Calculated properties

| formula | space group | case | functional | Arrhenius activation energy of antimony diffusivity with 2% of antimony sites unoccupied from MD simulations using a foundation potential [eV] |
|---|---|---|---|---|
| Ba11Sb10 | Immm | element: Sb, temperature: 1000, vacancies: 2 | PET-MAD, by classical dynamics | 2.01 |